Calculations on Na2CuScF7 (Pnma, orthorhombic) with r²SCAN+U yield an E above hull of 10 meV/atom and a crystallographic density D_x of 3.47 g/cm³. Calculations on NaBaVF6 (P312, trigonal) with r²SCAN+U yield an E above hull of 26 meV/atom and a crystallographic density D_x of 3.66 g/cm³.